When bismuth chromium oxide (BiCrO3) (space group C2/c) is calculated with r²SCAN+U and HSE06, the wavenumber of the most intense infrared band is 394 1/cm, the highest infrared intensity among the vibrational modes is 769 km/mol, the sum of IR intensities is 5193 km/mol and the largest ω_LO among the polar modes is 677 1/cm.

We ran r2SCAN meta-GGA on barium calcium fluoride (Ba3CaF8) (space group I4/mmm) and found that its wavenumber of the most intense infrared band is 189 1/cm, its highest infrared intensity among the vibrational modes is 1059 km/mol, its sum of IR intensities is 2828 km/mol and its largest ω_LO among the polar modes is 371 1/cm.